Simulation summary

r2SCAN+rVV10 run on Rb3BiCl6 (P21/c) finished: calculated least direct gap with spin-orbit coupling = 3.44 eV
r2SCAN+rVV10 run on InSn5Se6 (C2/m) finished: states at the Fermi level per eV per atom of its element (In 5s) = 0.74, states at the Fermi level per eV per atom of its element (In 5p) = 0.063, states at the Fermi level per eV per atom of its element (Sn 5s) = 0.053, states at the Fermi level per eV per atom of its element (Sn 5p) = 0.17, states at the Fermi level per eV per atom of its element (Se 4p) = 0.18
HSE run on Mg2SiO4 (magnesium orthosilicate) (Cmc21) finished: electronic permittivity = 3.05, refractive index = 1.75, birefringence = 0.037, reflectance below the gap = 0.074, electronic polarisability = 5.88 Å³ per formula unit; vs expt.: Mg2SiO4 (forsterite, Pnma): size of the birefringence 0.035 (at 589 nm); Mg2SiO4 (olivine): refractive index 1.651 (at 589 nm, mean index)
PBEsol, with HSE06's band energies run on Zn3BeO4 (I-42m) finished: acoustic phonons' share of the electrons' resistance, to the nearest 5% = 15 %, momentum relaxation time of electrons = 44 fs, electron mobility from full matrix elements, along the best axis = 240 cm²/(V s), size of the Seebeck coefficient with 10¹⁸ electrons per cm³, by that model = 300 μV/K, electrons' density-of-states mass on HSE06's bands = 0.31 mₑ, electron mobility in the basal plane, where the crystal is tetragonal, trigonal or hexagonal = 240 cm²/(V s)
DD-RSH-CAM run on Ag2CdSnSe2S2 (Fmm2), Se vacancy (remark: further charges may be stable) finished: transition level above valence band (+1/0) = 0.22 eV, transition level below conduction band (+1/0) = 0.99 eV
HSE run on lithium niobate-type magnesium titanate, O 1s core level finished: binding energy from the valence band top = 526.09 eV
LDA run on MnGeS4 (C2/m) (remark: doubtful: it relaxed to a cell whose proportions differ from the given one's by over 8%; without LO-TO splitting) finished: top optical phonon = 367 cm-1
r2SCAN with HSE06 band edges run on double perovskite Ca2ScSbO6, Ca vacancy (remark: further charges may be stable) finished: unpaired electrons (charge +4) = 0.00, unpaired electrons (charge +2) = 0.00, unpaired electrons (charge -1) = 1, unpaired electrons (charge -2) = 0.00
r2SCAN+rVV10 run on Pnma TiSi(110) on Fd-3m C(110), fit 3 finished: shortest distance across = 1.96 Å
r2SCAN+rVV10 run on Fm-3m TiN(100) on R3c Ag3AsS3(11-20) finished: shortest distance across = 2.24 Å, interface dipole = -1.19 eV
r²SCAN run on CsLiCrO4 (P21/c) finished: gap slope with pressure = 0.7 meV/GPa, calculated gap slope with log volume = -0.02 eV, calculated least direct gap slope with log volume = -0.17 eV, hydrostatic bulk modulus = 29.4 GPa
r²SCAN run on CuAg2Zn3 (Cmmm) finished: unscreened plasma energy of free electrons = 8.02 eV, least unscreened plasma energy over polarisations = 7.21 eV, lowest plasmon = 11.18 eV, plasmonic quality −ε1/ε2 at 633 nm = 3.5, sunlight absorbed by an opaque piece = 19 %, daylight through a 10 nm film = 46 %
r²SCAN run on La5B2N6 (C2/m) finished: unscreened plasma energy of free electrons = 1.91 eV, least unscreened plasma energy over polarisations = 1.11 eV, lowest plasmon = 0.85 eV, interband onset = 0.97 eV, width of clear window above plasmon = 0.11 eV, sunlight absorbed by an opaque piece = 74 %
r2SCAN+rVV10 run on CH3NH3TlGe2Br6 (R3) finished: volume = 21 Å³/atom
HSE run on Ba2NdCu2NbO8 (P4/mmm) (remark: 4f levels left out) finished: calculated least direct gap = 2.80 eV
dielectric-dependent PBE0 run on amorphous Ta0.6Hf0.4O2.3 on GaN (remark: a learned potential made the glass) finished: calculated insulator gap = 5.635 eV
LDA run on CaV2In4 (I4/mmm), on the lattice of CaTi2In4 finished: density of states within about 0.2 eV of the Fermi level = 0.930 states/eV per atom, spin polarisation near the Fermi level = -5.43 %, largest spin moment on one atom = 0.340 μB
a fit to the RPA's screening (on r2SCAN's bands) run on La3ScS6 (R-3) finished: inverse range of the screening = 1.24 Å⁻¹
r2SCAN+rVV10 run on K5O2Br (Cmcm) finished: quadrupole coupling size (Br) = 2.16 MHz, highest NQR line (Br) = 1.12 MHz
LDA+U run on Sr3Fe2O5 (Immm), at 4 GPa finished: net moment = 0.8 μB/atom
r²SCAN run on Y4GaSbS9 (Aea2) finished: calculated least direct gap = 2.66 eV, calculated band gap with spin-orbit coupling = 2.57 eV; vs expt.: Y4GaSbS9 (orthorhombic): band gap 2.06 eV
r²SCAN run on CoRu3 (P-6m2) finished: log moment slope with log volume = 1.76, hydrostatic bulk modulus = 289 GPa
r2SCAN+rVV10 run on RbAcVS4 (P21/m) finished: mean Bader charge (Rb) = 0.84 e, mean Bader charge (Ac) = 2.08 e, mean Bader charge (V) = 1.53 e, mean Bader charge (S) = -1.11 e
HSE run on Cu3Co3Te2O16 (P1) finished: sizes of the largest moments within atomic spheres (Cu) = 1.06 μB, sizes of the largest moments within atomic spheres (O) = 0.56 μB, sizes of the largest moments within atomic spheres (Co) = 0.20 μB